Within DFT-PBEsol, RbAgC$_{2}$ (P4/mmm) is found to have a cell volume (Z = 1) of 103.7 Å³.

Within PET-OMAD-S+D3(BJ) (machine-learned potential), InGaAsSb (P3m1) is found to have a unit cell volume of 109.7 Å³ and a number of formula units Z of 1.

CdBe$_{3}$Se$_{4}$ (P2$_{1}$) was studied in r2SCAN+rVV10, where its unit-cell volume (Z = 4) equals 619.5 Å³.

Within DFT-PBE, α-quartz SiO2 (P3221) is found to have a cell volume (Z = 3) of 120.9 Å³.

Within DFT-PBEsol, RbYOSe (Pmm2) is found to have a cell volume V (Z = 1) of 118.0 Å³.

Within DFT (LDA), wurtzite CuI (P63mc) is found to have a volume of the conventional unit cell of 103.9 Å³ and a number of formula units Z of 2.

Pd$_{2}$InCu$_{3}$ (P4/mmm) was studied in DFT-r2SCAN, where its unit-cell volume equals 85.39 Å³ and its number of atoms in the cell equals 6.

Within DFT-PBEsol, Pd$_{2}$Cu$_{3}$In$_{3}$ (P$\bar{6}$2m) is found to have a volume of the conventional unit cell of 130.4 Å³ and a number of atoms in the cell of 8.

Within PET-OMat-S (machine-learned potential), HfAl (P$\bar{6}$m2) is found to have a cell volume of 39.26 Å³, a number of formula units Z of 1 and a volume per atom of 19.63 Å³.

NaCl-type NaI was studied in PBEsol+D3, where its unit-cell volume equals 250.6 Å³ and its number of formula units Z equals 4.

Within DFT-r2SCAN, GaAl$_{53}$N$_{54}$ (R3) is found to have a unit cell volume (hexagonal axes, Z = 3) of 3376 Å³ and a volume per atom of 10.42 Å³.

Within DFT-r2SCAN, PbZnF6 (R-3) is found to have a cell volume V (hexagonal axes) of 331.9 Å³, a number of formula units Z of 3 and a volume per atom of 13.83 Å³.